First-principles data

a-Sb$_{43}$Se$_{26}$Ge$_{24}$Te$_{7}$; r²SCAN with HSE06's shift (remark: a learned potential made the glass); refractive index at 1550 nm: 4.636
a-Te$_{73}$Ge$_{18}$As$_{9}$; r²SCAN with HSE06's shift (remark: a learned potential made the glass); refractive index at 1550 nm: 4.436
a-Se$_{36}$Te$_{36}$Ge$_{28}$; r²SCAN with HSE06's shift (remark: a learned potential made the glass); refractive index at 1550 nm: 3.149
amorphous Ge46As19Se35; r²SCAN with HSE06's shift (remark: a learned potential made the glass); refractive index at 1550 nm: 3.880
a-Te$_{70}$Sb$_{19}$As$_{11}$; r²SCAN with HSE06's shift (remark: a learned potential made the glass); refractive index at 1550 nm: 5.044
a-Se$_{55}$Sb$_{45}$; r²SCAN with HSE06's shift (remark: a learned potential made the glass); refractive index at 1550 nm: 3.527
a-Te$_{56}$Ge$_{24}$As$_{20}$; r²SCAN with HSE06's shift (remark: a learned potential made the glass); refractive index at 1550 nm: 4.102
a-Te$_{48}$Sb$_{35}$As$_{17}$; r²SCAN with HSE06's shift (remark: a learned potential made the glass); refractive index at 1550 nm: 5.107
a-Se$_{43}$As$_{32}$Te$_{25}$; r²SCAN with HSE06's shift (remark: a learned potential made the glass); refractive index at 1550 nm: 3.352
a-Ge$_{48}$S$_{30}$Sb$_{22}$; r²SCAN with HSE06's shift (remark: a learned potential made the glass); refractive index at 1550 nm: 4.165
a-Se$_{74}$Ge$_{14}$As$_{12}$; r²SCAN with HSE06's shift (remark: a learned potential made the glass); refractive index at 1550 nm: 2.503
amorphous Ge16In13Se71; r²SCAN with HSE06's shift (remark: a learned potential made the glass); refractive index at 1550 nm: 2.582